First-principles data

compound; symmetry; system; theory; remark; result; experimental value
Hf5Al3N; P63/mcm, hexagonal; -; r2SCAN; -; crystal density 10.3 g cm⁻³; -
non-crystalline Sn27.6Ga6.9O65.5; -; -; r²SCAN+rVV10; a learned potential made the glass; "mass per unit volume 6.394 g cm⁻³; Young's modulus (Y) 124.839 GPa; ⟨CN_cation⟩ 5.769; average nearest-neighbor bond length 2.045 Å; energy of formation -1.776 eV per atom"; -
MnPtO4; Cmmm; -; r²SCAN+U; -; crystal density 8.56 g cm⁻³; -
non-crystalline Zn18.9In14.3Sn8.8O58; -; -; r²SCAN+rVV10; a learned potential made the glass; volumetric mass density 6.40 g cm⁻³; -
Ti3VS6; R-3, rhombohedral; -; PBEsol; -; "crystal density 3.891 g cm⁻³; ⟨dNN⟩ 2.386 Å; cell length a 5.795 Å; c-axis length 17.03 Å; avg. NN distance at the V site (6 neighbors) 2.372 Å"; -
NiAu3; P4/nmm, tetragonal; -; r2SCAN; -; "crystal density 17.06 g cm⁻³; energy above the lowest-energy combination of other phases 44 meV per atom; atomisation energy per atom 3.69 eV per atom; total density of states (TDOS) at EF 0.54 per eV per atom"; -
CaB2C6; Cmmm, orthorhombic; -; r²SCAN+rVV10; -; "crystal density 2.17 g cm⁻³; energy above the lowest-energy combination of other phases 33 meV per atom; atomisation energy per atom 7.00 eV per atom; total density of states (TDOS) at EF 0.00 per eV per atom"; -
KCaAu10; Pmmm, orthorhombic; -; r2SCAN; -; "crystal density 13.49 g cm⁻³; energy above the lowest-energy combination of other phases 9 meV per atom; atomisation energy per atom 3.41 eV per atom; total density of states (TDOS) at EF 0.26 per eV per atom"; -
YAl3O6; P21/c; no spin; r2SCAN; -; "crystal density 4.56 g cm⁻³; atomisation energy per atom 6.63 eV per atom"; -
non-crystalline GeTeSe (atomic ratio Ge:Te:Se = 23:38:39); -; -; r²SCAN+rVV10; a learned potential made the glass; "mass per unit volume 4.787 g cm⁻³; Young's modulus (Y) 16.892 GPa; average CN 2.513; average nearest-neighbor bond length 2.521 Å; energy of formation -0.067 eV per atom"; -
Mn3TaN4; P-43m, cubic; -; r2SCAN; -; "crystal density 6.78 g cm⁻³; energy above the lowest-energy combination of other phases 29 meV per atom; atomisation energy per atom 5.39 eV per atom; total density of states (TDOS) at EF 0.26 per eV per atom"; -
Sm2Mo2C3; C2/m, monoclinic; -; r2SCAN; -; "crystal density 8.04 g cm⁻³; energy above the lowest-energy combination of other phases 12 meV per atom; total density of states (TDOS) at EF 0.44 per eV per atom"; -
CsFeO2; Fd-3m, cubic; -; r²SCAN+U; -; crystal density 4.71 g cm⁻³; -
Cu2CdSiTeSe3; Cm, monoclinic; -; r2SCAN; -; "crystal density 5.53 g cm⁻³; energy above the lowest-energy combination of other phases 21 meV per atom; atomisation energy per atom 3.32 eV per atom"; -
MnFe5Al6; C2/m, monoclinic; -; r2SCAN; -; "crystal density 5.42 g cm⁻³; energy above the lowest-energy combination of other phases 64 meV per atom; atomisation energy per atom 4.21 eV per atom; total density of states (TDOS) at EF 0.48 per eV per atom"; -
non-crystalline La18.9Si10.6Al8.3O62.1; -; -; a learned potential; -; "density (d) 4.700 g cm⁻³; number density n 68.261 atoms/nm³; ⟨CN_cation⟩ 5.646"; -
Ca4Ir4Ru3Au; P2/m, monoclinic; -; r2SCAN; -; "crystal density 10.97 g cm⁻³; ⟨dNN⟩ 2.764 Å; cell length a 5.337 Å; b 5.419 Å; c-axis length 7.490 Å; β angle of the conventional unit cell 92.93 °"; -
SnBi3Sb6; R-3m, rhombohedral; -; r²SCAN+rVV10; -; "crystal density 7.48 g cm⁻³; energy above the lowest-energy combination of other phases 14 meV per atom; atomisation energy per atom 2.79 eV per atom; total density of states (TDOS) at EF 0.21 per eV per atom"; -
Y4GaN3; P63/mmc, hexagonal; -; r2SCAN; -; "crystal density 5.64 g cm⁻³; energy above the lowest-energy combination of other phases 83 meV per atom; atomisation energy per atom 5.79 eV per atom; total density of states (TDOS) at EF 0.22 per eV per atom"; -
tetragonal SrBi2Ta2O9; -; -; r2SCAN; -; crystal density 8.93 g cm⁻³; SrBi2Ta2O9 (Cmc21): density 8.801 g/cm³ (from XRD lattice parameters)
TbInF4; P3m1; -; r2SCAN; -; "crystal density 5.73 g cm⁻³; energy above the lowest-energy combination of other phases 129 meV per atom"; -
Pd3PtPb4; Pm; -; r2SCAN; -; "crystal density 13.04 g cm⁻³; ⟨dNN⟩ 2.759 Å; b 4.072 Å; β angle of the conventional unit cell 90.15 °; avg. NN distance at the Pb site (6 neighbors) 2.832 Å"; -
La2MgIr3Al4; P-4m2, tetragonal; -; r2SCAN; elastically unstable; crystal density 8.32 g cm⁻³; -
In3Ga3N4Sb2; P3m1, trigonal; -; r2SCAN; -; "crystal density 6.307 g cm⁻³; ⟨dNN⟩ 2.159 Å; cell length a 3.295 Å; c-axis length 23.89 Å; avg. NN distance at the N site (4 neighbors) 2.054 Å"; -
CrRhSn2; P-4n2, tetragonal; -; r2SCAN; -; "crystal density 7.75 g cm⁻³; energy above the lowest-energy combination of other phases 233 meV per atom; atomisation energy per atom 3.93 eV per atom; total density of states (TDOS) at EF 0.35 per eV per atom"; -
IrCo2Ni2; C2/m, monoclinic; -; r2SCAN; -; "crystal density 12.29 g cm⁻³; ⟨dNN⟩ 2.462 Å; cell length a 8.395 Å; b 2.593 Å; c-axis length 6.185 Å; β angle of the conventional unit cell 120.9 °"; -
Ge5SSe2Te2; I4mm, tetragonal; -; HSE06; -; "crystal density 5.540 g cm⁻³; ⟨dNN⟩ 2.603 Å; cell length a 4.070 Å; c-axis length 29.25 Å; avg. NN distance at the Ge site (6 neighbors) 2.907 Å"; -
La2HgO2; I4/mmm, tetragonal; -; r2SCAN; -; "crystal density 7.60 g cm⁻³; energy above the lowest-energy combination of other phases -15 meV per atom; atomisation energy per atom 5.47 eV per atom; total density of states (TDOS) at EF 0.59 per eV per atom"; -
Zn5Ga16Si3As24; P2, monoclinic; -; r2SCAN; -; "crystal density 5.15 g cm⁻³; energy above the lowest-energy combination of other phases 25 meV per atom; atomisation energy per atom 3.19 eV per atom; total density of states (TDOS) at EF 0.17 per eV per atom"; -
Hf3ZrNb2Al2; Pm; -; r2SCAN; -; "crystal density 9.26 g cm⁻³; energy above the lowest-energy combination of other phases 37 meV per atom; atomisation energy per atom 5.85 eV per atom; total density of states (TDOS) at EF 0.70 per eV per atom"; -
CuIn2AsS2; I-4m2, tetragonal; -; r2SCAN; -; "crystal density 5.08 g cm⁻³; energy above the lowest-energy combination of other phases 34 meV per atom; atomisation energy per atom 3.43 eV per atom"; -
CaMn2C2; Fddd, orthorhombic; magnetic moments reversed on every other (010) plane; PBEsol; -; "crystal density 5.133 g cm⁻³; ⟨dNN⟩ 2.042 Å"; -